Computed values

CaAu₈Ga₄ in I4/mmm, No. 139 by DFT (r2SCAN) → energy above the ground-state hull 63 meV/atom, E_coh per atom 3.42 eV atom⁻¹, DOS at the Fermi level 0.32 per eV per atom, unenhanced Sommerfeld coefficient γ 9.6 mJ/(mol K²), ρ_calc 13.45 g/cc, spin-orbit-corrected formation energy per atom -0.289 eV atom⁻¹